First-principles data

Compound	Symmetry	Theory	Remark	Magnetic moment [μB per formula unit]
Ta3WS8	Imm2	r²SCAN+rVV10	-	0.00
Cr-Co-Zn compound CrCo2Zn	Fm-3m	PBEsol	another spin order may be lower	2.06
strontium rhodium antimonide Sr2Rh2Sb	C2/c	r²SCAN+rVV10	-	0.00
strontium protactinium nitride Sr2PaN3	Fddd	r2SCAN	-	0.00